rock-salt SnTe (space group Fm-3m) (at 6 GPa) was studied in GGA-PBEsol (remark: doubtful), where its Grüneisen coefficient at a temperature of 300 K equals 1.460.